HfSe3 (hafnium triselenide) (P2_1/m, #11); r2SCAN+D3(BJ); cell volume V: 187.5 Å³; number of atoms in the cell: 8; volume per atom: 23.44 Å³